DFT-r2SCAN predicts that Dy3GaS6 (Cmc21) has a formation enthalpy of -2.02 eV per atom. vdW-DF-cx gives As3SbSe2Te4 (R3m) (remark: doubtful: it includes the strain energy of another functional's geometry) a formation enthalpy of -0.05 eV per atom. DFT (LDA) predicts that changchengite (IrBiS) (remark: doubtful: it includes the strain energy of another functional's geometry) has a formation enthalpy of -0.38 eV per atom. revPBE predicts that CrF2 (P21/c) has a formation enthalpy of -2.18 eV per atom. Experiment gives it a formation enthalpy of -779.9 kJ/mol (298 K).